Simulation summary

Crystal & Symmetry & Theory & Result \\
\hline
Rb$_2$PdAu$_2$(CN)$_4$ & P$\bar{1}$ & r²SCANh & unit cell volume 534.0 Å³; number of atoms in the cell 26; volume per atom 20.54 Å³ \\
MoReSn2S8 & P3m1 & rev-vdW-DF2 & unit cell volume 241.1 Å³; number of formula units Z 1 \\
Bi$_2$Sb$_2$Se$_3$STe$_2$ & Pm & PBE+D3(BJ) & unit cell volume 285.1 Å³; number of formula units Z 1; volume per atom 28.51 Å³ \\
Ag3Mg2AsO6 & P3112 & r2SCAN meta-GGA & unit cell volume 433.4 Å³; number of formula units Z 3 \\
α-cristobalite GeO$_2$ & - & r2SCAN meta-GGA & unit cell volume 176.3 Å³; number of atoms in the cell 12 \\
1T-LiTiSe$_2$ & P$\bar{3}$m1 & r²SCAN+rVV10 & unit cell volume 74.00 Å³; number of atoms in the cell 4 \\
Sr$_4$ZnIn & P4/mmm & GGA-PBEsol & unit cell volume (Z = 1) 221.4 Å³ \\
TaW2ReB2 & Fmm2 & r2SCAN meta-GGA & unit cell volume (Z = 4) 296.9 Å³ \\